Simulation summary

Calculations on HfTaNb₂C₄ (space group I-4m2, No. 119) with PET-OMAD-S (machine-learned potential) yield a wavenumber of the lowest-lying optical phonon at the Brillouin zone centre (negative if imaginary) of 135.1 cm^-1. With PET-MAD-S 1.6 (machine-learned potential), we obtain for CdCuSi (space group P6₃/mmc, No. 194) a wavenumber of the lowest-lying optical phonon at the Brillouin zone centre (negative if imaginary) of 22.74 cm^-1. With PBEsol, we obtain for delafossite CuLaO₂ (space group R-3m, No. 166) a wavenumber of the lowest-lying optical phonon at the Brillouin zone centre (negative if imaginary) of 113.2 cm^-1, a direction-averaged optical dielectric constant of 4.924, a long-wavelength index of refraction (isotropic average) of 2.219 and a ne − no of -0.119. With PBEsol, we obtain for ordered Ga₀.₅Al₀.₅P (space group R3m, No. 160) a wavenumber of the lowest-lying optical phonon at the Brillouin zone centre (negative if imaginary) of 89.85 cm^-1, an orientation-averaged phonon thermal conductivity at room temperature of 48.20 W/m-K, a lattice thermal conductivity κ⊥ (normal to c) at room temperature of 52.32 W/m-K, a κL along the c axis at room temperature of 39.95 W/m-K and an average κL at room temperature (isotopically pure) of 49.38 W/m-K.